Computed values

[HSE] Li4NiTiO6 [C2, No. 5]: calculated VBM–CBM gap = 3.11 eV
[r²SCAN] Nb6GaSn [Pm-3]: NN Nb–Nb separation = 2.55 Å, Nb–Ga nearest-neighbor distance = 2.91 Å, Nb–Sn nearest-neighbor distance = 2.94 Å
[r²SCAN] Sc5ZrCo6 [Cmmm, No. 65]: elastic constant C44 = 63.6 GPa, elastic constant C55 = 63.4 GPa, elastic constant C66 = 76.2 GPa
[r2SCAN+U] Ca3FeAlHf2SiO12 [I-42d]: density-of-states mass of conduction electrons = 20 m_e, effective conduction band density of states (300 K) = 2.3e+21 cm⁻³, energy of the next same-spin conduction band above the lowest conduction band = 0.00 eV, hole effective mass = 8.0 m_e, hole DOS effective mass = 6.6 m_e, effective density of states in the valence band at room temperature = 4.2e+20 cm⁻³
[vdW-DF2] Cs2Ba3(P2O7)2 [P2_12_12_1, No. 19]: calculated Eg (direct) = 4.44 eV
[r²SCAN] Pd9ZnSb2 [P4/mmm], (112) surface: surface formation energy = 1.31 J/m^2
[HSE06 with spin–orbit coupling] SrAgSeF [P4/nmm, No. 129], conduction electrons: Seebeck coefficient at room temperature and a carrier concentration of 1e+18 cm⁻³ = -338 μV K⁻¹, Seebeck coefficient at room temperature and a carrier concentration of 1e+19 cm⁻³ = -156 μV K⁻¹, Seebeck coefficient at room temperature and a carrier concentration of 1e+20 cm⁻³ = -44 μV K⁻¹
[r²SCAN] Sr2Pt3CuZn4 [P-4m2, No. 115]: N(EF) with SOC = 0.34 per eV per atom